GaSc4GeN (space group Cmcm, No. 63) / r2SCAN / energy above hull 59 meV/atom / cohesive energy 5.09 eV/atom / states at Fermi level 0.11 per eV per atom / unenhanced Sommerfeld coefficient 1.82 mJ/(mol K²) / density 4.32 g/cm³
CrMo2Ta (space group F-43m, No. 216) / r2SCAN / energy above hull 169 meV/atom / cohesive energy 5.64 eV/atom / states at Fermi level 0.59 per eV per atom / unenhanced Sommerfeld coefficient 5.60 mJ/(mol K²) / density 11.65 g/cm³
diamond cubic elemental silicon (Si) / r2SCAN / isochoric heat capacity (50 K) 2.1 J/(mol K) / isochoric heat capacity (100 K) 7.2 J/(mol K) / isochoric heat capacity (200 K) 15.6 J/(mol K) / isochoric heat capacity (298 K) 19.7 J/(mol K) / isochoric heat capacity (600 K) 23.4 J/(mol K) / isochoric heat capacity (1000 K) 24.4 J/(mol K) [measured: heat capacity = 20 J/(mol K) (diamond, 300 K)]
Ga6Au2Pt (space group Immm, No. 71) / r2SCAN / energy above hull 0.0 meV/atom / cohesive energy 3.65 eV/atom / states at Fermi level 0.38 per eV per atom / unenhanced Sommerfeld coefficient 8.01 mJ/(mol K²) / density 10.12 g/cm³ / formation energy with spin-orbit coupling -0.386 eV/atom
Tl2C2O4 (thallous oxalate) (space group P2_1/c, No. 14) / r2SCAN+rVV10 / isochoric heat capacity (50 K) 60.0 J/(mol K) / isochoric heat capacity (100 K) 91.2 J/(mol K) / isochoric heat capacity (200 K) 119.2 J/(mol K) / isochoric heat capacity (298 K) 136.0 J/(mol K) / isochoric heat capacity (600 K) 168.0 J/(mol K) / isochoric heat capacity (1000 K) 184.8 J/(mol K)
Zr8C4O3 (space group C2/m, No. 12) / r2SCAN / energy above hull 50 meV/atom / cohesive energy 7.35 eV/atom / states at Fermi level 0.34 per eV per atom / unenhanced Sommerfeld coefficient 12.0 mJ/(mol K²) / density 6.80 g/cm³
NbBaO3 (space group Cmmm, No. 65), on the lattice of SrNbO3 / PBEsol+DMFT / electronic heat capacity coefficient γ 3.955 mJ/(mol K²)
Y2Te2S (space group Ibam) / r2SCAN+rVV10 / isochoric heat capacity (50 K) 51.5 J/(mol K) / isochoric heat capacity (100 K) 89.5 J/(mol K) / isochoric heat capacity (200 K) 113.0 J/(mol K) / isochoric heat capacity (298 K) 119.0 J/(mol K) / isochoric heat capacity (600 K) 123.0 J/(mol K) / isochoric heat capacity (1000 K) 124.0 J/(mol K)
MnSi2 (manganese disilicide) (space group I4/mmm, No. 139) / PBEsol+DMFT / electronic heat capacity coefficient γ 30.63 mJ/(mol K²)
Au4Ag4Pd3 (space group Immm, No. 71) / r2SCAN / energy above hull 12 meV/atom / cohesive energy 3.51 eV/atom / states at Fermi level 0.28 per eV per atom / unenhanced Sommerfeld coefficient 7.3 mJ/(mol K²) / density 13.97 g/cm³ / formation energy with spin-orbit coupling -0.110 eV/atom
Zr6NiSn2 (space group P-62m) / PBEsol+DMFT / electronic heat capacity coefficient γ 20.556 mJ/(mol K²)
AlNiPdRh (space group F-43m, No. 216) / PBEsol+DMFT / electronic heat capacity coefficient γ 32.452 mJ/(mol K²)
TiWZr2Si4 (space group Pm, No. 6) / PBEsol+DMFT / electronic heat capacity coefficient γ 10.440 mJ/(mol K²)
Fe17Lu2 (space group R-3m, No. 166) / PBEsol+DMFT / electronic heat capacity coefficient γ 293.4 mJ/(mol K²)
FeCaB (space group P4/nmm, No. 129) / r2SCAN+rVV10 / energy above hull 90 meV/atom / cohesive energy 4.62 eV/atom / states at Fermi level 0.56 per eV per atom / unenhanced Sommerfeld coefficient 3.96 mJ/(mol K²) / density 3.36 g/cm³
Zn2Au5Mg (space group Fmm2, No. 42) / r2SCAN / energy above hull 56 meV/atom / cohesive energy 2.99 eV/atom / states at Fermi level 0.28 per eV per atom / unenhanced Sommerfeld coefficient 5.28 mJ/(mol K²) / density 14.26 g/cm³ / formation energy with spin-orbit coupling -0.275 eV/atom